HSE06 hybrid DFT gives substitutional O on the N site in Mg4TiN4 in P-1, triclinic (crystallographic site 2i, (x, y, z) = (0.34, 0.32, 0.53)) (remark: further charges may be stable) a (+/0) donor level above the valence band of 2.74 eV and a (+/0) donor level below the conduction band of 0.04 eV. r2SCAN meta-GGA gives substitutional Mg on the Ti site in anatase titanium(IV) oxide (remark: the host may rearrange around Mg_Ti(+2); the host may rearrange around Mg_Ti(+1)) a (2+/+) double donor level above the valence band of -0.06 eV. DD-RSH-CAM predicts that a vacancy on the Zn sublattice in ordered ZnGe0.5Si0.5P2 in I-4, tetragonal (2c lattice site at (0, 0.5, 0.25) in reduced coordinates) (remark: further charges may be stable) has a (2+/2−) transition level above the valence band of 0.50 eV and a (2+/2−) transition level below the conduction band of 1.45 eV. r2SCAN+rVV10 with HSE06 band edges gives a vacancy on the Ba sublattice in LiBaAs in P-6m2, hexagonal (remark: further charges may be stable) a (2+/2−) transition level above the valence band of 0.11 eV and a (2+/2−) transition level below the conduction band of 1.11 eV. r2SCAN+rVV10 with HSE06 band edges gives substitutional Ni on the Li site in chalcopyrite lithium aluminum ditelluride (remark: further charges may be stable) a (+/0) donor level above the valence band of 0.91 eV, a (+/0) donor level below the conduction band of 2.17 eV, a (0/−) acceptor level above the valence band of 2.30 eV and a (0/−) acceptor level below the conduction band of 0.78 eV. DD-RSH-CAM gives substitutional N on the O site in LaYZn2As2O2 in P4mm, tetragonal a (0/−) acceptor level above the valence band of 0.01 eV and a (0/−) acceptor level below the conduction band of 1.77 eV. r2SCAN+rVV10 with HSE06 band edges gives a Rb-on-In antisite defect in Cs2RbInP2 in Ibam, orthorhombic (remark: further charges may be stable) a (2+/+) double donor level above the valence band of 0.07 eV, a (2+/+) double donor level below the conduction band of 1.48 eV, a (−/2−) double acceptor level above the valence band of 0.98 eV and a (−/2−) double acceptor level below the conduction band of 0.57 eV. HSE06 hybrid DFT gives Al on Sn's site in Ca2Al2Sn2O9 in Pbcn (remark: further charges may be stable) a (2+/+) double donor level above the valence band of 0.39 eV, a (2+/+) double donor level below the conduction band of 4.45 eV, a (+/−) transition level above the valence band of 1.25 eV and a (+/−) transition level below the conduction band of 3.58 eV. r2SCAN with HSE06 band edges predicts that substitutional Se on the Br site in TbBi2O4Br in P4/mmm, tetragonal (remark: 4f levels left out) has a (0/−) acceptor level above the valence band of 1.08 eV and a (0/−) acceptor level below the conduction band of 1.19 eV. r2SCAN with HSE06 band edges gives substitutional As on the O site in alpha-aluminium oxide in R-3c, rhombohedral (remark: further charges may be stable) a (+/0) donor level above the valence band of 3.78 eV, a (+/0) donor level below the conduction band of 4.31 eV, a (0/−) acceptor level above the valence band of 4.84 eV and a (0/−) acceptor level below the conduction band of 3.26 eV. HSE06 hybrid DFT gives H at an interstitial site in monoclinic gallia (remark: at or just beyond a band edge in HSE06) a (+/−) transition level above the valence band of 4.40 eV and a (+/−) transition level below the conduction band of -0.21 eV. HSE06 hybrid DFT gives F on O's site in Ba3Bi2(PO4)4 in C2/c (site 8f at 0.07 0.09 0.05) a (+/−) transition level above the valence band of 4.06 eV and a (+/−) transition level below the conduction band of 1.48 eV. r2SCAN with HSE06 band edges predicts that a vacancy on the Sr sublattice in SrBe3O4 in P-62c, hexagonal (remark: further charges may be stable) has a (−/2−) double acceptor level above the valence band of 2.08 eV and a (−/2−) double acceptor level below the conduction band of 3.64 eV. HSE06 hybrid DFT predicts that substitutional S on the C site adjacent to substitutional P on the C site in 4H-carborundum has a (3+/2+) triple donor level above the valence band of 2.16 eV, a (3+/2+) triple donor level below the conduction band of 0.98 eV, a (2+/+) double donor level above the valence band of 2.39 eV, a (2+/+) double donor level below the conduction band of 0.75 eV, a (+/0) donor level above the valence band of 3.06 eV and a (+/0) donor level below the conduction band of 0.08 eV. r2SCAN with HSE06 band edges gives a vacancy on the Bi sublattice in Ag25Bi3O18 in P-3, trigonal (Wyckoff 1b, (x, y, z) = (0, 0, 0.5)) (remark: further charges may be stable) a (+/−) transition level above the valence band of 0.86 eV and a (+/−) transition level below the conduction band of 0.23 eV. r2SCAN with HSE06 band edges gives substitutional Fe on the Be site in orthorhombic beryllium silicon nitride a (−/2−) double acceptor level above the valence band of 5.94 eV and a (−/2−) double acceptor level below the conduction band of 0.56 eV.